Ca4As2S (I-42d) was studied in derived from HSE06 and from an estimate of the branch point (r2SCAN+rVV10), where its shifted height of the branch point above the valence-band top equals 0.752 eV.